First-principles data

We ran r²SCAN on LaCoSi<sub>3</sub> in #65 and found that its hull distance is 102 meV per atom, its atomization energy per atom is 5.05 eV per atom, its DOS at the Fermi level is 0.45 per eV per atom, its Sommerfeld constant without mass enhancement is 5.25 mJ/(mol K²) and its ρ is 5.23 g/cc.
We ran r2SCAN+rVV10 on cesium hexachloroprotactinate(IV) (Cs2PaCl6) in #225 and found that its vibrational contribution to the entropy at 50 K is 92.7 J/(mol K), its vibrational contribution to the entropy at 100 K is 194.4 J/(mol K), its vibrational contribution to the entropy at 200 K is 326.7 J/(mol K), its vibrational contribution to the entropy at 298 K is 410.4 J/(mol K), its vibrational contribution to the entropy at 600 K is 564.3 J/(mol K) and its vibrational contribution to the entropy at 1000 K is 678.6 J/(mol K).
In the lab, Eu5Sn3S12 (Pmc21) shows a density of 5.46 g/cm³ (orthorhombic, from X-ray cell). We ran r²SCAN on Eu<sub>5</sub>Sn<sub>3</sub>S<sub>12</sub> in #26 and found that its hull distance is 0.0 meV per atom, its atomization energy per atom is 4.35 eV per atom, its DOS at the Fermi level is 1.05 per eV per atom, its Sommerfeld constant without mass enhancement is 49.4 mJ/(mol K²), its ρ is 5.40 g/cc and its spin-orbit-corrected formation energy per atom is -1.544 eV per atom.
When Ca<sub>4</sub>MnTiO<sub>8</sub> in #2 is calculated with harmonic phonons in HSE06 (as a correction to r2SCAN's, with PBEsol+U's Born charges), the S<sub>vib</sub> (298 K, HSE06) is 276 J/(mol K), the HSE06 harmonic constant-volume heat capacity C<sub>V</sub> at 298 K is 274 J/(mol K), the upper edge divided by lower edge of the lowest-frequency gap in the HSE06 phonon spectrum (set to 1 without a gap) is 1.04, the ω<sub>max</sub>(Γ) (HSE06, no LO-TO splitting) is 855 cm⁻¹, the largest imaginary phonon frequency (HSE06, given as negative, 0 if none) is 0 cm⁻¹ and the HSE06 frequency of the softest zone-centre optic mode (negative when imaginary) is 105 cm⁻¹.
We ran PBEsol+DMFT on CoZn<sub>6</sub>Pd in #123 (at p = 15 GPa) and found that its electronic specific heat coefficient is 10.624 mJ/(mol K²).
We ran r²SCAN on Ag2Au5Ga in Pbam and found that its hull distance is 28 meV per atom, its atomization energy per atom is 3.29 eV per atom, its DOS at the Fermi level is 0.28 per eV per atom, its Sommerfeld constant without mass enhancement is 5.20 mJ/(mol K²), its ρ is 15.25 g/cc and its spin-orbit-corrected formation energy per atom is -0.075 eV per atom.
Experiment gives FeSi (P213) a linear thermal expansion coefficient of 12.7 10⁻⁶/K (293 to 1343 K), a heat capacity of 49.2 J/(mol K) (298 K) and a standard entropy of 44.7 J/(mol K) (298.15 K). We ran PBEsol on iron monosilicide (FeSi) in #166 and found that its mean linear expansion coefficient α at 300 K is 9.086 ×10⁻⁶ K⁻¹, its Grüneisen parameter at 300 K is 2.058, its Cp (300 K) is 42.92 J/(mol K) and its S_298.15 is 39.04 J/(mol K).
When lithium nickel oxide (LiNiO2) in #12 is calculated with r2SCAN+U, the vibrational contribution to the entropy at 50 K is 1.2 J/(mol K), the vibrational contribution to the entropy at 100 K is 8.4 J/(mol K), the vibrational contribution to the entropy at 200 K is 34.4 J/(mol K), the vibrational contribution to the entropy at 298 K is 60.8 J/(mol K), the vibrational contribution to the entropy at 600 K is 120.0 J/(mol K) and the vibrational contribution to the entropy at 1000 K is 168.8 J/(mol K).
When NiPt<sub>12</sub>Zn<sub>3</sub> in #123 is calculated with r²SCAN, the hull distance is 2 meV per atom, the atomization energy per atom is 5.13 eV per atom, the DOS at the Fermi level is 0.86 per eV per atom, the Sommerfeld constant without mass enhancement is 32.3 mJ/(mol K²), the ρ is 18.39 g/cc and the spin-orbit-corrected formation energy per atom is -0.279 eV per atom.
When ScZr<sub>3</sub>N<sub>4</sub> in #221 is calculated with r²SCAN, the hull distance is 5 meV per atom, the atomization energy per atom is 7.06 eV per atom, the DOS at the Fermi level is 0.28 per eV per atom, the Sommerfeld constant without mass enhancement is 5.28 mJ/(mol K²) and the ρ is 6.55 g/cc.
When Cs2P in P-1 is calculated with r2SCAN+rVV10, the hull distance is 81 meV per atom, the atomization energy per atom is 2.07 eV per atom, the DOS at the Fermi level is 0.68 per eV per atom, the Sommerfeld constant without mass enhancement is 4.83 mJ/(mol K²) and the ρ is 3.06 g/cc.
When Sr2AgGe2 in C2/m is calculated with r²SCAN, the hull distance is 12 meV per atom, the atomization energy per atom is 3.43 eV per atom, the DOS at the Fermi level is 0.41 per eV per atom, the Sommerfeld constant without mass enhancement is 4.80 mJ/(mol K²) and the ρ is 5.32 g/cc.